Computed values

In₂MgN₄Sn(010) surface (No. 31) | r2SCAN+rVV10 (remark: on (010), O nearest to In, H to N) | activation energy for H₂O* dissociation (this run's DFT functional) 0.01 eV | energy of the H₂O splitting transition state in the functional used for this attempt -0.87 eV